compound & space group & functional & result \\
\hline
intermetallic WTi & Imma & PET-OMat-S (machine-learned potential) & cell volume V (Z = 4) 131.0 Å³ \\
BaZnSe2 & P42/m & PBEsol & volume of the unit cell 273.2 Å³; number of formula units Z 2 \\
hafnium palladium silicide HfPdSi & Pnma & r²SCAN & volume of the conventional unit cell 191.8 Å³; number of atoms in the cell 12 \\
intermetallic HfV2Co & P4/nmm & r²SCAN & conventional cell volume 119.0 Å³; number of atoms in the cell 8 \\
intermetallic CuAu4Ga & Cmmm & r²SCAN & unit-cell volume 193.4 Å³; number of atoms in the cell 12 \\
thorium iridium silicide ThIr2Si2 & P4/nmm & PBEsol & unit cell volume (Z = 2) 170.2 Å³ \\
intermetallic Cu5PtNi2 & I4/mmm & EAM (force field) & unit-cell volume (16 atoms) 184.6 Å³ \\
InAl2BAs4 & P3m1 & r²SCAN & conventional cell volume (Z = 1) 175.8 Å³ \\
intermetallic Y6CoPt2 & P21/c & r²SCAN & unit-cell volume (18 atoms) 467.5 Å³; volume per atom 25.97 Å³ \\
LiZnPSe4 & I-4 & MACE-MPA-0 (machine-learned potential) & unit cell volume (14 atoms) 364.9 Å³ \\
intermetallic TiTaNi2Al4 & Pmm2 & MACE-MPA-0 (machine-learned potential) & cell volume V 115.3 Å³; number of formula units Z 1 \\
Ba2BiSbO2Te3 & Cm & PBEsol & cell volume V 519.4 Å³; number of atoms in the cell 18 \\